Q: What does r2SCAN meta-GGA give for CuPtF6 [P-1]?
A: The isochoric specific heat at 298 K is 0.438 J/(g K).

Q: What does r²SCAN+U and HSE06 give for monoclinic TiMnCa$_2$O$_6$ [P2$_1$/c]?
A: The highest polar longitudinal frequency is 801 cm-1.

Task: estimate the r2SCAN meta-GGA result for monoclinic PdCsP$_4$O$_{12}$ [P2$_1$].
Answer: magnetisation 0.044 T

Task: estimate the rVV10 result for ZrPt2S3Se3 [P3m1] (remark: without LO-TO splitting).
Answer: highest zone-center phonon 307 cm⁻¹

Q: What does PET-OMAD-S (machine-learned potential) give for monoclinic TaRbSI$_2$Cl$_2$ [C2]?
A: The bulk modulus is 8 GPa.

Q: What does BEEF-vdW give for rhombohedral Zn$_4$Cd$_3$S$_3$Te$_4$ [R3m]?
A: The theoretical band gap is 0.0 eV.

Task: estimate the r2SCAN meta-GGA result for cubic InPdSb [F$\bar{4}$3m].
Answer: band centre from the Fermi level (filled shells, Sb 5s) -9.59 eV, electrons per atom (filled shells, Sb 5p) 3.3 and band centre from the Fermi level (filled shells, Sb 5p) -3.63 eV

Task: estimate the r²SCAN+rVV10 result for monoclinic Bi$_3$SbS$_6$ [P2$_1$/m].
Answer: isochoric specific heat at 298 K 0.250 J/(g K)

Q: What does r²SCAN+rVV10 give for orthorhombic MnLaRbS$_3$ [Cmcm]?
A: The formation energy is -1.8 eV per atom.

Task: estimate the r²SCAN+U result for rhombohedral TiMnBa$_2$O$_6$ [R$\bar{3}$m].
Answer: electron mass (in the ab plane) 18 m_e and electron mass (along c) 10 m_e

Q: What does r2SCAN meta-GGA give for hexagonal Ni$_5$Ce [P6/mmm]?
A: The largest atomic moment is 0.47 μB, the magnetisation is 0.16 T and the size of the spin polarisation at Fermi level is 53 %.

Q: What does r²SCAN+U give for tetragonal NbAmCu$_2$Ba$_2$O$_8$ [P4/mmm]?
A: The energy above hull is 23 meV/atom, the density is 7.68 g/cm³ and the formation energy with spin-orbit coupling is -2.608 eV/atom.

Task: estimate the r²SCAN+SOC result for trigonal Ga$_2$GeBr$_6$Cl$_2$ [P$\bar{3}$].
Answer: valence spin splitting 0.00 meV, valence spin splitting coefficient α 0.00 eV Å, conduction spin splitting 0.00 meV and conduction spin splitting coefficient α 0.00 eV Å

Q: What does r2SCAN meta-GGA give for cubic Mg$_6$SiO$_8$ [Fm$\bar{3}$m]?
A: The highest phonon frequency is 806 cm-1, the highest longitudinal phonon frequency at gamma is 806 cm-1, the mean phonon frequency is 437 cm-1, the Debye temperature of the mean phonon frequency is 838 K, the widest phonon gap is 0 cm-1 and the zero point energy is 81.3 meV/atom.

Task: estimate the r²SCAN+rVV10 result for orthorhombic RuOBrCl [Imm2].
Answer: hole mass (along b) 0.21 m_e, hole mass (along a) 6.1 m_e and hole mass (along c) 13 m_e

Q: What does DFT (PBEsol) give for tetragonal AlPtTa [I4mm]?
A: The elastic constant C13 is 161.3 GPa, the elastic constant C33 is 301.5 GPa, the elastic constant C44 is 140.9 GPa, the Drude plasma energy (mean over directions) is 3.581 eV, the Drude plasma energy (in the basal plane) is 3.621 eV and the Drude plasma energy (along c) is 3.498 eV.